## LaMoPO (#129)
r2SCAN meta-GGA results
number of electrons in occupied 3p states per P atom: 3.6
band center ε_3p − E_F of occupied P states: -3.70 eV
number of electrons in occupied 2p states per O atom: 4.6
band center ε_2p − E_F of occupied O states: -3.82 eV

## Ca4PuS5 (I4/mmm)
r2SCAN meta-GGA results
number of electrons in occupied 6d states per Pu atom: 2.1
number of electrons in occupied 5f states per Pu atom: 5.6
band center ε_5f − E_F of occupied Pu states: -0.75 eV
number of electrons in occupied 3p states per S atom: 5.2
band center ε_3p − E_F of occupied S states: -4.28 eV

## MoRh6In (P4/mmm)
r2SCAN meta-GGA results
number of electrons in occupied 4d states per Mo atom: 5.0
band center ε_4d − E_F of occupied Mo states: -3.36 eV
number of electrons in occupied 4d states per Rh atom: 8.2
band center ε_4d − E_F of occupied Rh states: -2.78 eV
number of electrons in occupied 5s states per In atom: 1.1
band center ε_5s − E_F of occupied In states: -6.33 eV

## HfNiGa intermetallic (#190)
r2SCAN meta-GGA results
number of electrons in occupied 4p states per Ga atom: 2.5
band center ε_4p − E_F of occupied Ga states: -3.22 eV